First-principles data

NaBiO<sub>2</sub> (space group C2/c) by HSE06 hybrid DFT → calculated band gap 2.00 eV
RuO2 (space group P42/mnm) by PBEsol+SOC → calculated band gap 0.00 eV; vs experiment: band gap = 0 eV (rutile, metallic, no gap)
CrNi<sub>5</sub>Cu<sub>2</sub> (space group I4/mmm) by r2SCAN meta-GGA → calculated band gap 0.00 eV
ordered Sn<sub>0.5</sub>Si<sub>0.5</sub>PbO<sub>4</sub> (space group P2/m) by HSE06 hybrid DFT → calculated band gap 1.64 eV